Simulation summary

Calculations on AgCuMgSiTe<sub>4</sub> (space group I-4) with DFT-PBEsol yield a conventional cell volume of 459.5 Å³ and a number of atoms in the cell of 16.
Calculations on NiPtRu<sub>2</sub> (space group P4mm) with MACE-MPA-0 (machine-learned potential) yield a unit-cell volume of 54.81 Å³, a number of atoms in the cell of 4 and a volume per atom of 13.70 Å³.
With DFT-PBEsol, we obtain for Mo<sub>2</sub>NiRu<sub>3</sub> (space group P3m1) a cell volume V of 81.49 Å³, a number of atoms in the cell of 6 and a volume per atom of 13.58 Å³.
With MACE-MPA-0 (machine-learned potential), we obtain for GeSe<sub>6</sub>Sn<sub>5</sub> (space group C2/m) a unit cell volume of 643.1 Å³ and a number of formula units Z of 2.
With DFT-PBEsol, we obtain for B32 AlLi a conventional cell volume of 252.3 Å³, a number of formula units Z of 8 and a volume per atom of 15.77 Å³.
With DFT-PBE, we obtain for Ba<sub>3</sub>Se<sub>7</sub>Th (space group Imm2) a volume of the unit cell of 710.8 Å³ and a number of formula units Z of 2.
With r2SCAN+rVV10, we obtain for CrSCl (space group Pmmn) a unit-cell volume (Z = 2) of 119.6 Å³.
Calculations on Fe<sub>2</sub>Ga (space group Pnma) with DFT-r2SCAN yield a unit cell volume (12 atoms) of 149.0 Å³.
With DFT-PBEsol, we obtain for MgPbSe<sub>6</sub>Sn<sub>4</sub> (space group P2/m) a volume of the conventional unit cell of 310.2 Å³ and a number of formula units Z of 1.
Calculations on AlF<sub>4</sub>GaIn<sub>2</sub>O<sub>4</sub> (space group Cm) with DFT-PBEsol yield a unit-cell volume (24 atoms) of 321.4 Å³.
With PET-OMAD-S (machine-learned potential), we obtain for STi (space group P-6m2) a cell volume of 28.60 Å³, a number of formula units Z of 1 and a volume per atom of 14.30 Å³.
With DFT-PBE, we obtain for B<sub>2</sub>O<sub>6</sub>S (space group I-42d) a unit cell volume (Z = 4) of 372.6 Å³ and a volume per atom of 10.35 Å³.
With PET-OMAD-S (machine-learned potential), we obtain for SiSn (space group R-3m) a conventional cell volume (hexagonal axes) of 318.0 Å³ and a number of formula units Z of 6.
With DFT-r2SCAN, we obtain for MnO<sub>3</sub>Pt (space group R-3) a unit-cell volume (hexagonal axes) of 339.6 Å³ and a number of atoms in the cell of 30.
With HSEsol, we obtain for orthorhombic LaGaO3 (space group Pnma) a conventional cell volume (Z = 4) of 229.6 Å³.
Calculations on InAl4N5 (space group I-4) with DFT-r2SCAN yield a unit cell volume (20 atoms) of 225.8 Å³.
Calculations on BiCo<sub>2</sub>Se<sub>5</sub>Y (space group Pm) with r2SCAN+rVV10 yield a unit-cell volume (9 atoms) of 216.2 Å³.
With PET-OMat-S+D3(BJ) (machine-learned potential), we obtain for ScGa2Al2N5 (space group P1) a cell volume of 187.9 Å³ and a number of formula units Z of 2.
With r2SCAN+rVV10, we obtain for I<sub>4</sub>Li<sub>2</sub>Mg (space group Pmn2<sub>1</sub>) a unit cell volume of 497.8 Å³ and a number of atoms in the cell of 14.
With DFT-r2SCAN, we obtain for AgCl<sub>6</sub>LiPd (space group P312) a unit-cell volume of 190.3 Å³, a number of atoms in the cell of 9 and a volume per atom of 21.14 Å³.
With DFT-PBEsol, we obtain for AlIn<sub>2</sub>Mn<sub>5</sub> (space group I4/mmm) a cell volume V (Z = 2) of 221.2 Å³.
With r2SCAN+rVV10, we obtain for PF3·H2O (space group P21) a cell volume V of 168.3 Å³ and a number of atoms in the cell of 14.
With r2SCAN+D3(BJ), we obtain for ScAlSe3 (space group Cmc21) a volume of the conventional unit cell (Z = 4) of 469.3 Å³.
With DFT-r2SCAN, we obtain for Al<sub>3</sub>Pa (space group P6<sub>3</sub>/mmc) a volume of the conventional unit cell (Z = 2) of 155.4 Å³.
With SevenNet-0+D3(BJ) (machine-learned potential), we obtain for Mg<sub>5</sub>S<sub>4</sub>Se (space group Imm2) a unit cell volume of 458.5 Å³ and a number of formula units Z of 2.
With r2SCAN+rVV10, we obtain for Cs<sub>2</sub>F<sub>6</sub>NaRh (space group Fm-3m) a volume of the unit cell of 647.2 Å³ and a number of atoms in the cell of 40.
Calculations on CaFeO<sub>2</sub> (space group P4/mmm) with DFT (LDA) yield a cell volume of 43.37 Å³ and a number of formula units Z of 1.
With DFT-r2SCAN, we obtain for B19 CuNiTi<sub>2</sub> (space group Pmm2) a volume of the unit cell (Z = 1) of 54.72 Å³.
Calculations on Ca2Ru4Ge2AsP (space group Amm2) with PET-MAD-S 1.6 (machine-learned potential) yield a unit cell volume of 350.4 Å³ and a number of formula units Z of 2.
Calculations on In<sub>2</sub>S<sub>2</sub>Te (space group I4<sub>1</sub>md) with optPBE-vdW yield a volume of the conventional unit cell of 653.7 Å³ and a number of formula units Z of 4.
Calculations on Ga<sub>2</sub>SSe (space group P-6m2) with PBE+D3(BJ) yield a unit cell volume of 183.7 Å³ and a number of formula units Z of 2.
With PET-OMat-S (machine-learned potential), we obtain for Co<sub>2</sub>MoY<sub>2</sub> (space group Immm) a cell volume V (Z = 2) of 187.8 Å³ and a volume per atom of 18.78 Å³.